According to r²SCAN+U, K3UO4 [P2/c] has an electron band mass of 15.00 m_e.

At the HSE06 hybrid DFT level, Mg_Si–Li_i in low quartz (SiO2) (remark: the host may rearrange around Mg_Si–Li_i(+2)) shows a (2+/1+) CTL above the VBM of 0.48 eV and a (2+/1+) CTL below the CBM of 7.31 eV.

According to r²SCAN+rVV10, tetragonal FePt(100)/orthorhombic Gd3GaO6(110) has a shortest interatomic distance across the interface of 2.09 Å and a dipole potential step across the interface of 1.61 eV.

At the r²SCAN+SOC level, holes in PtHg4 [Im-3m] (remark: The undoped crystal's own electrons and holes change the coefficient by 10 μV/K or more up to 10²¹ per cm³ at 300 K, up to 10²¹ at 600 K and up to 10²¹ at 900 K, and the second set's often at heavier doping and lower temperature too. Those values hang on the overlap, and on giving electrons and holes the same relaxation time. HSE06 gives these bands no gap) shows a maximum PF/τ at 300 K of 5.4 ×10¹⁰ W/(m K² s), a maximum PF/τ at 600 K of 17 ×10¹⁰ W/(m K² s) and a maximum PF/τ at 900 K of 26 ×10¹⁰ W/(m K² s).

At the r2SCAN meta-GGA level, Mg_Al–N_O in α-Al2O3 (remark: Mg_Al–N_O(-2) is lower with its parts further apart) shows an E(d = 3.22 Å) − E(nearest pair) for q = -2 (lowest found) of -0.61 eV, an E(d = 3.43 Å) − E(nearest pair) for q = -2 (lowest found) of -0.68 eV, an E(d = 3.56 Å) − E(nearest pair) for q = -2 (lowest found) of -0.65 eV, an E(d = 3.86 Å) − E(nearest pair) for q = -2 (lowest found) of -0.58 eV, an E(d = 4.16 Å) − E(nearest pair) for q = -2 (lowest found) of -0.54 eV and an E(d = 4.33 Å) − E(nearest pair) for q = -2 (lowest found) of -0.61 eV.

According to HISS, Tl2MnSiSe4 [I-42m] has a calculated band gap of 1.35 eV.

At the HSE06+SOC level, negative charge carriers (e⁻) in Cu2Al2TeS3 [C2] shows a maximum PF/τ at 300 K of 2.7 ×10¹⁰ W/(m K² s), a maximum PF/τ at 600 K of 9.9 ×10¹⁰ W/(m K² s) and a maximum PF/τ at 900 K of 20 ×10¹⁰ W/(m K² s).

At the PET-OMAD-S (machine-learned potential) level, As_Ge (site 3 of 3) in Sn3Ge3Si8 [R3m] (site fraction 1/9) shows a substitutional energy of 0.47 eV.

At the r2SCAN meta-GGA level, Cu3AsS [P21/m] shows a Cu 3d PDOS at E_F (states/eV/Cu atom) of 0.26, an As 4s PDOS at E_F (states/eV/As atom) of 0.017, an As 4p PDOS at E_F (states/eV/As atom) of 0.82 and a S 3p PDOS at E_F (states/eV/S atom) of 0.42.

At the r²SCAN+rVV10 level, Sr2AgAu3Bi4 [P-4m2] shows a resistivity × MFP, worst axis of 55.3 ×10⁻¹⁶ Ω m².

At the r²SCAN with HSE06 band edges level, Mg_La in orthorhombic LaRhO3 (at the allowed chemical potentials that minimize its formation energy) shows a formation energy (charge 0, Fermi level at VBM) of 1.96 eV and a formation energy (charge -1, Fermi level at VBM) of 2.02 eV.

At the r2SCAN meta-GGA level, Hf2MoPt [P4/mmm] shows an elastic constant C11 of 274 GPa, an elastic constant C12 of 163 GPa, an elastic constant C13 of 120 GPa, an elastic constant C33 of 301 GPa, an elastic constant C44 of 61.0 GPa and an elastic constant C66 of 66.5 GPa.

According to r²SCAN+rVV10, cubic Nb3Al2C(110)/trigonal SiTe2(0001) has an interfacial work of separation of 2.08 J/m², a shortest interatomic distance across the interface of 2.59 Å and a CPD of -1.08 eV.

According to r²SCAN+rVV10, Zr2WO7 [P21/c] has an E_form of -3.20 eV atom⁻¹.

According to r2SCAN meta-GGA, CaCuCmO3Cl [P4/nmm] has a net magnetisation of 0.00 μB per formula unit.

According to r2SCAN meta-GGA, V_Y^{0} in Y8Rh5C12 [C2/m] (Wyckoff 4i, x = 0.45, y = 0, z = 0.71, yttrium-rich growth) has an unrelaxed formation energy E_f of 4.35 eV and a variation of the total magnetic moment of 0.0 μB.

At the r2SCAN meta-GGA level, La3Pt3Si7 [Amm2] shows a La 5d PDOS at E_F (states/eV/La atom) of 0.42, a La 4f PDOS at E_F (states/eV/La atom) of 0.11, a Pt 5d PDOS at E_F (states/eV/Pt atom) of 0.16 and a Si 3p PDOS at E_F (states/eV/Si atom) of 0.26.

At the r²SCAN+U level, LiWF6 [P-1] shows a W-site μ_spin magnitude (incl. SOC) of 0.42 μB and a net μ_spin (SOC) of 0.95 μB per formula unit.

According to HSE06 hybrid DFT, Sn_Zr in ZrSi2 [C2/c] (site fraction 1/10) has a density of states within about 0.4 eV of the Fermi energy of 0.184 states/eV per atom.

According to r2SCAN meta-GGA, Rb4IrF10 [I4/m] has a mean Rb Bader volume of 25.8 Å³, a mean Ir Bader volume of 10.3 Å³ and a mean F Bader volume of 15.2 Å³.

At the r²SCAN shifted to the HSE06 gap level, Ag2NiMn2S6 [C2/m] shows a calculated blueshift of the absorption onset from the bandgap of 0.09 eV, an absorption threshold for vertical transitions at α = 10 μm⁻¹ of 1.24 eV, an α at 589 nm (direct transitions only) of 25 per μm and an ideal PCE at 0.5 μm absorber thickness (direct transitions only) of 29.9 %.

According to r2SCAN meta-GGA, a Sc4Te3Se(201) slab [Cmmm] (terminated by Sc over Sc2Te3Se) has a mean in-plane tensile surface stress of 1.6 N/m.

According to r2SCAN meta-GGA, CaHfN2 [Imma] (C2/m configuration) has an atomic volume of 12.8 Å3/atom.

At the HSE06 hybrid DFT level, TaNbCo3Cu [R3m] (+1.5% equibiaxial strain in (0001)) shows a calculated band gap of 0.00 eV.